First-principles data

formula & symmetry & theory & remark & result \\
\hline
AcAs2O6Cl & No. 15 & r²SCAN & - & unit-cell volume 757.6 Å³; number of atoms in the cell 40; volume per atom 18.94 Å³ \\
Cd2Pb & Fm-3m & r²SCAN & - & volume of the unit cell (12 atoms) 347.9 Å³; volume per atom 28.99 Å³ \\
ThMgIn & No. 189 & r²SCAN & - & volume of the conventional unit cell 244.1 Å³; number of atoms in the cell 9; volume per atom 27.12 Å³ \\
BaWF6 & No. 225 & GGA-PBE & - & volume of the unit cell (32 atoms) 773.5 Å³ \\
Te3Se & No. 12 & r²SCAN+rVV10 & - & cell volume V (Z = 2) 236.6 Å³ \\
CaTaNO2 & I4/mcm & GGA-PBEsol & - & unit-cell volume 240.3 Å³; number of atoms in the cell 20 \\
Zr6NiTe2 & No. 189 & GGA-PBE & - & cell volume V 192.0 Å³; number of formula units Z 1 \\
IrTeBr & No. 11 & r²SCAN+D4 & - & volume of the unit cell (6 atoms) 152.8 Å³ \\
Re2SeTe3 & P-1 & HSE06+D3 & - & conventional cell volume 290.1 Å³; number of formula units Z 2 \\
BaCa3Ge2 & Pmc21 & r²SCAN+D3(BJ) & - & cell volume 361.7 Å³; number of formula units Z 2; volume per atom 30.15 Å³ \\
Rh4Cu3NiAl4 & Amm2 & SevenNet-l3i5 (machine-learned potential) & - & unit cell volume (24 atoms) 381.4 Å³; volume per atom 15.89 Å³ \\
Sc3MgC & Pm-3m & DFT-LDA & - & conventional cell volume 92.35 Å³; number of atoms in the cell 5 \\
ScFeCo4Ga2 & No. 141 & GGA-PBEsol & - & unit-cell volume (Z = 4) 381.8 Å³ \\
La3ReO6Cl3 & P63/m & r²SCAN & - & cell volume 420.7 Å³; number of formula units Z 2; volume per atom 16.18 Å³ \\
Zr2CoCuSn2 & No. 156 & PET-OMat-S (machine-learned potential) & - & unit cell volume (Z = 1) 113.3 Å³ \\
Mo4SeTe7 & No. 156 & rev-vdW-DF2 & - & cell volume V 299.4 Å³; number of formula units Z 1 \\
CaMgFeAs2 & No. 156 & r²SCAN & - & conventional cell volume 108.7 Å³; number of atoms in the cell 5; volume per atom 21.73 Å³ \\
Co5PtSe12 & No. 12 & r²SCAN+rVV10 & - & cell volume 672.8 Å³; number of atoms in the cell 36 \\
MoWB & No. 127 & BLYP & - & unit cell volume 154.0 Å³; number of atoms in the cell 12; volume per atom 12.83 Å³ \\
Na3NiCo2O6 & C2/m & r²SCAN & - & unit cell volume (Z = 2) 226.3 Å³ \\
Hg2Ti4N3 & P-3m1 & r²SCAN & - & cell volume V 115.0 Å³; number of formula units Z 1; volume per atom 12.78 Å³ \\
TiPd4Al3 & No. 166 & MACE-MPA-0 (machine-learned potential) & - & unit cell volume (hexagonal axes, 24 atoms) 357.1 Å³; volume per atom 14.88 Å³ \\
NiB & Cmcm & r²SCAN-L & - & cell volume 64.40 Å³; number of formula units Z 4 \\
FePd3Ag & No. 12 & EAM (force field) & doubtful: the cells may differ in a second way, such as a distortion that only some of them made, so their differences needn't come from the stated change & unit cell volume (Z = 4) 291.4 Å³ \\